DFT results

At the r2SCAN level, monoclinic Cu₅In (C2/m) ((001) biaxial strain, ε = -3%) shows a V/N of 12.6 Å^3/atom. At the r2SCAN level, the (10-10) surface of Zr5Ge3 (P63/mcm) (ending in Ge over Zr) shows a surface energy γ of 1.82 J m⁻². At the r2SCAN+rVV10 level, Nb₂O₅(111) covered by La₂SiO₅(100) shows a work of separation W_sep of 1.43 J m⁻², a shortest nearest-neighbor distance across the interface of 2.02 Å and an interfacial dipole energy of -1.44 eV. At the r2SCAN level, tetragonal MnCo₂GaC (P4/mmm) shows an intensity reflection coefficient at 450 nm of 42 %, an intensity reflection coefficient at 550 nm of 47 %, an intensity reflection coefficient at 633 nm of 48 % and an intensity reflection coefficient at 650 nm of 48 %. At the r2SCAN+rVV10 level, monoclinic LiTl₂NpSe₄ (P2/m) shows a convex hull distance ΔE_hull of 75 meV per atom, an E_coh per atom of 3.76 eV/atom, a crystallographic density Dx of 7.52 g/cm3 and an E_form (SOC) of -0.978 eV/atom. At the r2SCAN+rVV10 level, C8H10K4O13 (C2) shows a calculated band gap of 5.00 eV. At the r2SCAN level, the (110) surface of YRh3O6 (Cmmm) (ending in O over 2 Rh) shows an E_vac − EF of 3.91 eV. According to PBEsol, monoclinic Ir₂SbAsS₂ (P2₁) has a V/N of 17.1 Å^3/atom. According to r2SCAN, hexagonal Y₃Pd₅ (P6̄2m) has an Y 4d partial density of states at the Fermi level per eV per Y atom of 0.60 and a Pd 4d partial density of states at the Fermi level per eV per Pd atom of 0.19. At the r2SCAN level, Si(111) with a C₄₉-TiSi₂ overlayer, with interfacial H shows an areal energy density of the interface of 1.35 J m⁻². At the r2SCAN with HSE06 band edges level, Mg on V's site in alpha-Mg2V2O7 (P21/c) (site 4e at 0.36 0.74 0.03) (remark: further charges may be stable) shows a 0–0 transition energy for hole capture starting from charge state 0 of 2.76 eV and a classical activation energy for non-radiative capture of a hole by the defect with charge 0 of 0.05 eV. At the PBE+U level, orthorhombic Eu₃RhB₄ (Immm) shows a formation energy from the elements of -0.07 eV/atom.